First-principles data

Task: estimate the r2SCAN meta-GGA result for NaLi5S3 (space group Imm2, no. 44).
Answer: directional harmonic mean hole mass ⟨1/m_h*⟩⁻¹ 0.834 m_e